Simulation summary

BaSnI4 (space group C2/m) by r2SCAN+rVV10 shifted to the HSE06 gap -> long-wavelength refractive index 2.21, high-frequency dielectric constant 4.88, 589 nm refractive index 2.36, long-wavelength birefringence 0.085, birefringence Δn at 589 nm 0.111, ν<sub>d</sub> 9.7